Compound	Space group	Functional	Result
Cu$_{3}$Mn(PO$_{4}$)$_{4}$	Pm, #6	r2SCAN+U	theoretical least direct gap 0.40 eV
CaB$_{8}$O$_{11}$(OH)$_{4}$	P2$_{1}$, #4	HSE	theoretical least direct gap 7.26 eV; theoretical band gap with spin-orbit coupling 7.26 eV
Rb4KPu3O12	Im-3m	HSE	theoretical least direct gap 2.49 eV
Cs$_{3}$KCu$_{2}$P$_{2}$	Pm, #6	HSE	theoretical least direct gap 1.63 eV; theoretical band gap with spin-orbit coupling 1.49 eV
Cu2ZnSnTe2Se2	C2	HSEsol	theoretical least direct gap 0.66 eV; theoretical band gap with spin-orbit coupling 0.50 eV; density 5.98 g/cm³; energy above competing phases 20 meV/atom
BaAg$_{4}$Br$_{6}$	I$\bar{4}$2m, #121	r2SCAN+rVV10	theoretical least direct gap 2.19 eV
Ba$_{2}$InSbSe$_{5}$	Cmc2$_{1}$, #36	HSEsol	theoretical least direct gap 2.02 eV
Rb$_{2}$ZrF$_{6}$	Cmcm, #63	r²SCAN	theoretical least direct gap 6.59 eV